First-principles data

Formula	Symmetry	Functional	Result
AlTiTaO6	Fdd2, #43	GGA-PBE	cell volume (Z = 8) 843.1 Å³
NaGeCl3	P6_3, #173	HSEsol	conventional cell volume (10 atoms) 275.8 Å³
Co2Pt6Ni	Fmmm, #69	GGA-PBEsol	cell volume V 491.4 Å³; number of formula units Z 4
RhNiHg2	P4/mmm, #123	HSE	cell volume 63.92 Å³; number of atoms in the cell 4
Sr2ZrSnO6	P4/mbm, #127	MACE-MPA-0 (machine-learned potential)	cell volume (20 atoms) 280.6 Å³
(PI4)(PO2I2)	P1, #1	optB86b-vdW	cell volume V (Z = 1) 351.9 Å³
Ti4Ge2N3	P-3m1	r²SCAN	unit cell volume 105.9 Å³; number of atoms in the cell 9
V2Ru3	I4/mmm, #139	PET-OMat-S (machine-learned potential)	cell volume (Z = 2) 138.5 Å³
CuGaSiO4	Cc, #9	GGA-PBE	conventional cell volume (28 atoms) 330.9 Å³; volume per atom 11.82 Å³
Na3Tl5	I4/mmm, #139	r²SCAN	conventional cell volume 443.5 Å³; number of formula units Z 2
K2IrO4	I4/mmm, #139	r²SCAN	volume of the unit cell (Z = 2) 202.2 Å³
Pd2ZrGa	Fm-3m	GGA-PBE	cell volume V 269.4 Å³; number of formula units Z 4
RbK3C4O4	Amm2	r²SCAN	cell volume (24 atoms) 404.8 Å³
InAlB2N4	Pm	GGA-PBE	cell volume V 83.74 Å³; number of atoms in the cell 8
Lu3ScNb4Si4	I4mm	r²SCAN	unit-cell volume 466.3 Å³; number of formula units Z 2
Fe10SnPb	C2/m	GGA-PBEsol	volume of the unit cell (24 atoms) 301.2 Å³
In2PSb	P3m1	GGA-PBE	conventional cell volume (4 atoms) 125.1 Å³; volume per atom 31.28 Å³
NaAlSiO4	P6_3, #173	GGA-PBEsol	volume of the conventional unit cell (14 atoms) 196.8 Å³; volume per atom 14.06 Å³
CsTe3I	C2, #5	r²SCAN	cell volume 6621 Å³; number of atoms in the cell 160
La2MnRhAl2	P2_1/m, #11	GGA-PBE	cell volume V 259.1 Å³; number of formula units Z 2; volume per atom 21.59 Å³
Ag2B2Te3Se	C2, #5	TPSS	unit cell volume 364.3 Å³; number of formula units Z 2
PdVSi2	Pmc2_1, #26	GGA-PBE	cell volume 115.7 Å³; number of atoms in the cell 8; volume per atom 14.46 Å³
BaNi2Ge	P6_3/mmc, #194	LDA	volume of the unit cell (Z = 2) 154.1 Å³; volume per atom 19.26 Å³
pyrochlore Lu2Ti2O7	Fd-3m, #227	r²SCAN	unit cell volume 999.7 Å³; number of formula units Z 8
CuPtF6	R-3, #148	r²SCAN	volume of the conventional unit cell (hexagonal axes, Z = 3) 291.0 Å³
La4Pd12Au	Im-3m, #229	r²SCAN	unit-cell volume (34 atoms) 650.1 Å³
BaPdP	P21/c	r²SCAN	unit cell volume 303.1 Å³; number of atoms in the cell 12
CaPo	Fm-3m	r2SCAN+D4	unit-cell volume 277.1 Å³; number of formula units Z 4
KScZr2O6	P4/mmm, #123	optB88-vdW	volume of the conventional unit cell (10 atoms) 136.8 Å³; volume per atom 13.68 Å³
LiMgBN2	I-4m2, #119	LDA	volume of the conventional unit cell (Z = 2) 125.1 Å³
LiGaI4	P-4m2, #115	PBE+D3(BJ)	unit cell volume 203.0 Å³; number of atoms in the cell 6
Li2ScPuS4	P2/m, #10	r²SCAN	unit cell volume 157.8 Å³; number of atoms in the cell 8